[r2SCAN meta-GGA] MnZnSb in P21/m: C44 = 39.8 GPa, C55 = 45.6 GPa, C66 = 26.9 GPa, C15 = 5.5 GPa, C25 = -1.4 GPa, C35 = 4.0 GPa
[r2SCAN meta-GGA] Na2Th(PO4)2 in C2/c (remark: elastically unstable): C11 = 112 GPa, C12 = 45.8 GPa, C13 = 26.9 GPa, C22 = 104 GPa, C23 = 27.8 GPa, C33 = 88.2 GPa
[r2SCAN meta-GGA] Lu2OsB6 in Pbam: C11 = 529 GPa, C12 = 77.7 GPa, C13 = 98.6 GPa, C22 = 530 GPa, C23 = 92.0 GPa, C33 = 465 GPa
[r2SCAN meta-GGA] Sr2CaGa2 in R-3m: C11 = 48.5 GPa, C12 = 32.3 GPa, C13 = 9.2 GPa, C33 = 66.2 GPa, C44 = 14.4 GPa, C14 = 0.5 GPa
[r2SCAN meta-GGA] NbV4W5 in P4/mmm: C11 = 381 GPa, C12 = 186 GPa, C13 = 192 GPa, C33 = 386 GPa, C44 = 44.9 GPa, C66 = 48.0 GPa
[r2SCAN meta-GGA] RuP2O7 in P-1: C11 = 166 GPa, C12 = 51.7 GPa, C13 = 59.5 GPa, C22 = 104 GPa, C23 = 67.7 GPa, C33 = 115 GPa
[r²SCAN+rVV10] C18H16O4S2 in P-1: C45 = -1.3 GPa, C46 = 1.8 GPa, C56 = -1.0 GPa
[r²SCAN+U] Ba2MnF6 in I4/mmm: C11 = 129 GPa, C12 = 25.6 GPa, C13 = 46.6 GPa, C33 = 65.4 GPa, C44 = 25.3 GPa, C66 = 18.1 GPa
[r2SCAN meta-GGA] Ca2CuGa3 in Cm: C46 = 12.1 GPa
[r2SCAN meta-GGA] Sc3Fe7Cu2 in R-3m: C11 = 187 GPa, C12 = 88.1 GPa, C13 = 70.9 GPa, C33 = 217 GPa, C44 = 51.1 GPa, C14 = 8.0 GPa
[r²SCAN+rVV10] Ti3IrTe8 in R-3m: C11 = 75.6 GPa, C12 = 22.8 GPa, C13 = 12.6 GPa, C33 = 37.6 GPa, C44 = 9.6 GPa, C14 = 0.3 GPa
[r2SCAN meta-GGA] Ba3Rh2Au2 in C2/m: C46 = -1.1 GPa
[r2SCAN meta-GGA] Y12Pd5In in Immm: C11 = 102 GPa, C12 = 39.1 GPa, C13 = 47.7 GPa, C22 = 94.8 GPa, C23 = 40.1 GPa, C33 = 108 GPa
[r2SCAN meta-GGA] Y2FeGa6 in Fm-3m: C11 = 185 GPa, C12 = 37.5 GPa, C44 = 17.7 GPa
[r2SCAN meta-GGA] CaHPO4 in P1: C24 = -8.3 GPa, C25 = 2.9 GPa, C26 = -7.3 GPa, C34 = -1.5 GPa, C35 = -1.4 GPa, C36 = 0.3 GPa
[r2SCAN meta-GGA] Zn8Ga2Al in C2/m: C46 = -1.9 GPa